According to r²SCAN+U, BaV$_6$O$_{11}$ [#63] has a conventional cell volume of 784.8 Å³, a number of formula units Z of 4 and a volume per atom of 10.90 Å³.
According to HSE, PtGa$_2$MoO$_6$ [#65] has a conventional cell volume of 209.8 Å³ and a number of formula units Z of 2.
According to r²SCAN, tetragonal HfO$_2$ has a conventional cell volume of 66.54 Å³ and a number of atoms in the cell of 6.
At the MACE-MPA-0 (machine-learned potential) level, LuAl$_2$N$_3$ [#71] shows a conventional cell volume of 122.2 Å³ and a number of atoms in the cell of 12.